Calculated properties

According to HSE06 + spin-orbit coupling, electrons in Tl3VO4 (space group Imm2) has a S (300 K, doping 1e+18 cm⁻³) of -602 uV/K, a S (300 K, doping 1e+19 cm⁻³) of -406 uV/K, a S (300 K, doping 1e+20 cm⁻³) of -227 uV/K and a S (300 K, doping 1e+21 cm⁻³) of -91 uV/K. At the HSE06 + spin-orbit coupling level, p-type carriers in Hf2N2O (space group I4/mmm, #139) shows a S (300 K, doping 1e+18 cm⁻³) of 677 uV/K, a S (300 K, doping 1e+19 cm⁻³) of 478 uV/K, a S (300 K, doping 1e+20 cm⁻³) of 280 uV/K and a S (300 K, doping 1e+21 cm⁻³) of 91 uV/K. According to HSE06 + spin-orbit coupling, electron transport in Ba3P4 (space group Fdd2, #43) has a S (300 K, doping 1e+18 cm⁻³) of -496 uV/K, a S (300 K, doping 1e+19 cm⁻³) of -304 uV/K, a S (300 K, doping 1e+20 cm⁻³) of -143 uV/K and a S (300 K, doping 1e+21 cm⁻³) of -44 uV/K. At the HSE06 + spin-orbit coupling level, electron transport in tetragonal CaO3Ti shows a S (300 K, doping 1e+18 cm⁻³) of -651 uV/K, a S (300 K, doping 1e+19 cm⁻³) of -453 uV/K, a S (300 K, doping 1e+20 cm⁻³) of -258 uV/K and a S (300 K, doping 1e+21 cm⁻³) of -82 uV/K. At the HSE06 + spin-orbit coupling level, electron transport in cubic perovskite O3SiSr shows a S (300 K, doping 1e+18 cm⁻³) of -352 uV/K, a S (300 K, doping 1e+19 cm⁻³) of -167 uV/K and a S (300 K, doping 1e+20 cm⁻³) of -47 uV/K. At the r2SCAN + spin-orbit coupling level, holes in Cu2HgSiSe4 (space group I-42m) (remark: The undoped crystal's own electrons and holes change the coefficient by 10 μV/K or more up to 10¹⁸ per cm³ at 300 K, up to 10¹⁹ at 600 K and up to 10²⁰ at 900 K, and the second set's often at heavier doping and lower temperature too. Those values, of which some even have their sign reversed, hang on the gap, and on giving electrons and holes the same relaxation time. r2SCAN usually makes a gap too narrow. HSE06 gives these bands a gap of 0.88 eV) shows a S (300 K, doping 1e+18 cm⁻³) of 479 uV/K, a S (300 K, doping 1e+19 cm⁻³) of 352 uV/K, a S (300 K, doping 1e+20 cm⁻³) of 184 uV/K and a S (300 K, doping 1e+21 cm⁻³) of 74 uV/K. At the r2SCAN + spin-orbit coupling level, electrons in Sr2Cu2O5 (space group Pbam) (remark: The undoped crystal's own electrons and holes change the coefficient by 10 μV/K or more up to 10²¹ per cm³ at 300 K, up to 10²¹ at 600 K and up to 10²¹ at 900 K, and the second set's often at heavier doping and lower temperature too. Those values hang on the overlap, and on giving electrons and holes the same relaxation time. r2SCAN can close a real gap) shows a S (300 K, doping 1e+18 cm⁻³) of -17 uV/K, a S (300 K, doping 1e+19 cm⁻³) of -18 uV/K, a S (300 K, doping 1e+20 cm⁻³) of -19 uV/K and a S (300 K, doping 1e+21 cm⁻³) of -24 uV/K. At the r2SCAN + spin-orbit coupling level, p-type carriers in F3ISn2 (space group Cmcm, #63) shows a S (300 K, doping 1e+18 cm⁻³) of 466 uV/K, a S (300 K, doping 1e+19 cm⁻³) of 272 uV/K, a S (300 K, doping 1e+20 cm⁻³) of 112 uV/K and a S (300 K, doping 1e+21 cm⁻³) of 81 uV/K. At the HSE06 level, p-type carriers in CuDyPb (space group P6_3mc, #186) shows a S (300 K, doping 1e+18 cm⁻³) of -11 uV/K, a S (300 K, doping 1e+19 cm⁻³) of -11 uV/K, a S (300 K, doping 1e+20 cm⁻³) of -10 uV/K and a S (300 K, doping 1e+21 cm⁻³) of 2 uV/K. At the HSE06 + spin-orbit coupling level, holes in La5GaSe8 (space group I-4) shows a S (300 K, doping 1e+18 cm⁻³) of 536 uV/K, a S (300 K, doping 1e+19 cm⁻³) of 340 uV/K, a S (300 K, doping 1e+20 cm⁻³) of 163 uV/K and a S (300 K, doping 1e+21 cm⁻³) of 33 uV/K. At the r2SCAN + spin-orbit coupling level, p-type carriers in AlO2Tl (space group Fd-3m, #227) shows a S (300 K, doping 1e+18 cm⁻³) of 766 uV/K, a S (300 K, doping 1e+19 cm⁻³) of 567 uV/K, a S (300 K, doping 1e+20 cm⁻³) of 369 uV/K and a S (300 K, doping 1e+21 cm⁻³) of 172 uV/K. At the r2SCAN + spin-orbit coupling level, electron transport in O6Ta2Zn (space group Imm2, #44) shows a S (300 K, doping 1e+18 cm⁻³) of -572 uV/K, a S (300 K, doping 1e+19 cm⁻³) of -380 uV/K, a S (300 K, doping 1e+20 cm⁻³) of -220 uV/K and a S (300 K, doping 1e+21 cm⁻³) of -72 uV/K. According to HSE06 + spin-orbit coupling, holes in Sr2InGaS5 (space group Cmc21) has a S (300 K, doping 1e+18 cm⁻³) of 574 uV/K, a S (300 K, doping 1e+19 cm⁻³) of 380 uV/K, a S (300 K, doping 1e+20 cm⁻³) of 211 uV/K and a S (300 K, doping 1e+21 cm⁻³) of 90 uV/K. According to HSE06 + spin-orbit coupling, p-type carriers in B4ReTh (space group Cmmm, #65) has a S (300 K, doping 1e+18 cm⁻³) of -4 uV/K, a S (300 K, doping 1e+19 cm⁻³) of -4 uV/K, a S (300 K, doping 1e+20 cm⁻³) of -4 uV/K and a S (300 K, doping 1e+21 cm⁻³) of -6 uV/K. At the r2SCAN + spin-orbit coupling level, electron transport in BaIn2La2S7 (space group Pbam, #55) shows a S (300 K, doping 1e+18 cm⁻³) of -327 uV/K, a S (300 K, doping 1e+19 cm⁻³) of -147 uV/K and a S (300 K, doping 1e+20 cm⁻³) of -53 uV/K. According to HSE06 + spin-orbit coupling, p-type carriers in CaGa2S4 (space group Cccm, #66) has a S (300 K, doping 1e+18 cm⁻³) of 590 uV/K, a S (300 K, doping 1e+19 cm⁻³) of 393 uV/K, a S (300 K, doping 1e+20 cm⁻³) of 210 uV/K and a S (300 K, doping 1e+21 cm⁻³) of 62 uV/K. According to r2SCAN + spin-orbit coupling, p-type carriers in AsHgInSe (space group R3m, #160) (remark: The undoped crystal's own electrons and holes change the coefficient by 10 μV/K or more up to 10¹⁹ per cm³ at 300 K, up to 10¹⁹ at 600 K and up to 10²⁰ at 900 K, and the second set's often at heavier doping and lower temperature too. Those values, of which some even have their sign reversed, hang on the gap, and on giving electrons and holes the same relaxation time. r2SCAN can close a real gap) has a S (300 K, doping 1e+18 cm⁻³) of -18 uV/K, a S (300 K, doping 1e+19 cm⁻³) of 172 uV/K, a S (300 K, doping 1e+20 cm⁻³) of 102 uV/K and a S (300 K, doping 1e+21 cm⁻³) of 42 uV/K. According to HSE06 + spin-orbit coupling, electron transport in delafossite CuO2Sc (space group R-3m, #166) has a S (300 K, doping 1e+18 cm⁻³) of -570 uV/K, a S (300 K, doping 1e+19 cm⁻³) of -373 uV/K, a S (300 K, doping 1e+20 cm⁻³) of -187 uV/K and a S (300 K, doping 1e+21 cm⁻³) of -63 uV/K. At the r2SCAN + spin-orbit coupling level, electron transport in BMg2O5Sc (space group Pbam, #55) shows a S (300 K, doping 1e+18 cm⁻³) of -633 uV/K, a S (300 K, doping 1e+19 cm⁻³) of -436 uV/K, a S (300 K, doping 1e+20 cm⁻³) of -246 uV/K and a S (300 K, doping 1e+21 cm⁻³) of -97 uV/K. According to r2SCAN + spin-orbit coupling, electrons in WO3 (space group P-421m) has a S (300 K, doping 1e+18 cm⁻³) of -495 uV/K, a S (300 K, doping 1e+19 cm⁻³) of -302 uV/K, a S (300 K, doping 1e+20 cm⁻³) of -136 uV/K and a S (300 K, doping 1e+21 cm⁻³) of -20 uV/K. According to r2SCAN + spin-orbit coupling, electron transport in HfMgO6W (space group P4_2nm, #102) has a S (300 K, doping 1e+18 cm⁻³) of -683 uV/K, a S (300 K, doping 1e+19 cm⁻³) of -484 uV/K, a S (300 K, doping 1e+20 cm⁻³) of -288 uV/K and a S (300 K, doping 1e+21 cm⁻³) of -109 uV/K. According to HSE06 + spin-orbit coupling, p-type carriers in CuIrS4Sn (space group Imma, #74) has a S (300 K, doping 1e+18 cm⁻³) of 580 uV/K, a S (300 K, doping 1e+19 cm⁻³) of 382 uV/K, a S (300 K, doping 1e+20 cm⁻³) of 193 uV/K and a S (300 K, doping 1e+21 cm⁻³) of 64 uV/K. At the r2SCAN + spin-orbit coupling level, electrons in Ca3ZnO4 (space group Pmn21) shows a S (300 K, doping 1e+18 cm⁻³) of -384 uV/K, a S (300 K, doping 1e+19 cm⁻³) of -195 uV/K and a S (300 K, doping 1e+20 cm⁻³) of -60 uV/K. According to HSE06 + spin-orbit coupling, electron transport in CaO4Sr3 (space group Pm-3m, #221) has a S (300 K, doping 1e+18 cm⁻³) of -521 uV/K, a S (300 K, doping 1e+19 cm⁻³) of -325 uV/K, a S (300 K, doping 1e+20 cm⁻³) of -144 uV/K and a S (300 K, doping 1e+21 cm⁻³) of -36 uV/K. At the r2SCAN + spin-orbit coupling level, electron transport in O13P4Y2 (space group C222_1, #20) shows a S (300 K, doping 1e+18 cm⁻³) of -419 uV/K, a S (300 K, doping 1e+19 cm⁻³) of -227 uV/K and a S (300 K, doping 1e+20 cm⁻³) of -78 uV/K. At the HSE06 + spin-orbit coupling level, p-type carriers in CaGeO8P2 (space group C2/c, #15) shows a S (300 K, doping 1e+18 cm⁻³) of 605 uV/K, a S (300 K, doping 1e+19 cm⁻³) of 408 uV/K, a S (300 K, doping 1e+20 cm⁻³) of 218 uV/K and a S (300 K, doping 1e+21 cm⁻³) of 85 uV/K. At the r2SCAN + spin-orbit coupling level, electron transport in CN (space group Pnnm, #58) shows a S (300 K, doping 1e+18 cm⁻³) of -623 uV/K, a S (300 K, doping 1e+19 cm⁻³) of -425 uV/K, a S (300 K, doping 1e+20 cm⁻³) of -229 uV/K and a S (300 K, doping 1e+21 cm⁻³) of -67 uV/K. At the r2SCAN + spin-orbit coupling level, p-type carriers in GaNbO4 (space group I-4, #82) (remark: The holes are so heavy that they may hop rather than move in bands, which the calculation assumes) shows a S (300 K, doping 1e+18 cm⁻³) of 842 uV/K, a S (300 K, doping 1e+19 cm⁻³) of 643 uV/K, a S (300 K, doping 1e+20 cm⁻³) of 445 uV/K and a S (300 K, doping 1e+21 cm⁻³) of 246 uV/K. At the HSE06 + spin-orbit coupling level, p-type carriers in behoite (BeH2O2) shows a S (300 K, doping 1e+18 cm⁻³) of 646 uV/K, a S (300 K, doping 1e+19 cm⁻³) of 450 uV/K, a S (300 K, doping 1e+20 cm⁻³) of 268 uV/K and a S (300 K, doping 1e+21 cm⁻³) of 146 uV/K. According to r2SCAN + spin-orbit coupling, electrons in Cu3NbSeS3 (space group R3m) has a S (300 K, doping 1e+18 cm⁻³) of -619 uV/K, a S (300 K, doping 1e+19 cm⁻³) of -421 uV/K, a S (300 K, doping 1e+20 cm⁻³) of -229 uV/K and a S (300 K, doping 1e+21 cm⁻³) of -78 uV/K. At the HSE06 + spin-orbit coupling level, p-type carriers in Ca2CuP3Zn2 (space group P6_3/mmc, #194) shows a S (300 K, doping 1e+18 cm⁻³) of 441 uV/K, a S (300 K, doping 1e+19 cm⁻³) of 252 uV/K and a S (300 K, doping 1e+20 cm⁻³) of 101 uV/K. According to HSE06 + spin-orbit coupling, p-type carriers in LaO2TeY (space group I4mm, #107) has a S (300 K, doping 1e+18 cm⁻³) of 644 uV/K, a S (300 K, doping 1e+19 cm⁻³) of 446 uV/K, a S (300 K, doping 1e+20 cm⁻³) of 253 uV/K and a S (300 K, doping 1e+21 cm⁻³) of 84 uV/K.